r2SCAN gives Ru3Ir intermetallic (space group No. 194) a 58.4 nm reflectivity calculated with time-dependent DFT of 33.4 %, a 30.4 nm reflectivity calculated with time-dependent DFT of 1.35 %, a TDDFT absorption depth at 58.4 nm of 3.5 nm and a TDDFT absorption depth at 30.4 nm of 17.6 nm.